Calculated properties

| Crystal | Method | Calculated optical gap (first bright exciton, based on the G₀W₀ band gap) [eV] |
|---|---|---|
| ordered inverse spinel Zn2TiO4 | the Bethe-Salpeter equation (on r²SCAN's bands, from G0W0's gap) | 4.23 |
| alpha-Si3N4 | the Bethe-Salpeter equation (on r²SCAN's bands, from G0W0's gap) | 6.89 |